DFT results

In4NPAs2 in No. 115 | PET-OMAD-S (machine-learned potential) | G_VRH 29.74 GPa | VRH-averaged elastic modulus E 78.16 GPa | elastic stiffness coefficient c11 124.1 GPa | elastic stiffness coefficient c12 34.73 GPa | elastic stiffness coefficient c13 55.57 GPa | elastic stiffness coefficient c33 92.09 GPa
Nb2Ru3Sn2 in No. 160 | r²SCAN with spin–orbit coupling (remark: The undoped crystal's own electrons and holes change the coefficient by 10 μV/K or more up to 10¹⁸ per cm³ at 300 K, up to 10¹⁹ at 600 K and up to 10²⁰ at 900 K, and the second set's often at heavier doping and lower temperature too. Those values, of which some even have their sign reversed, hang on the gap, and on giving electrons and holes the same relaxation time. HSE06 gives these bands a gap of 0.69 eV) | undoped a-axis Seebeck coefficient at 300 K -269 μV K⁻¹ | undoped a-axis Seebeck coefficient at 600 K -97 μV K⁻¹ | undoped a-axis Seebeck coefficient at 900 K -41 μV K⁻¹ | thermopower S (undoped, c direction, 300 K) -189 μV K⁻¹ | thermopower S (undoped, c direction, 600 K) -157 μV K⁻¹ | thermopower S (undoped, c direction, 900 K) -123 μV K⁻¹
MgGa2SiN4 in No. 121, at 3 GPa | DFT-r2SCAN (remark: without LO-TO splitting) | ω_max(Γ) 822 cm^-1
TiRuRhAl in No. 216 | DFT-r2SCAN | E_hull 0.0 meV/atom | cohesive energy of the solid 6.06 eV/atom | crystal density 8.37 g cm⁻³
RaSrInSbO6 in No. 216 | r²SCAN shifted to the HSE06 gap | refractive index n (λ → ∞) 1.96 | high-frequency dielectric constant ε∞ 3.86 | real part of the complex refractive index at 589 nm 2.01 | direct-transition absorption onset at α = 1 × 10⁴ cm⁻¹ 3.09 eV | calculated excess of the optical onset over the energy gap 0.45 eV | direct-transition absorption onset at α = 10 × 10⁴ cm⁻¹ 5.22 eV
BaCuSi2 in No. 63 | DFT-HSE06 | electronic DOS in a window of about ±0.4 eV centered on the Fermi energy 0.342 states/eV per atom
Ga7AlP8 in No. 216, P 2p core electrons, reference: CoP, in space group 62 | DFT-r2SCAN | core-level binding energy referenced to the VBM 127.86 eV | ΔBE -1.64 eV | initial-state shift -2.16 eV | final-state relaxation component of ΔBE 0.52 eV
Ta4NbGe3 in No. 140 | DFT-r2SCAN | magnetic moment 0.00 Bohr magnetons per atom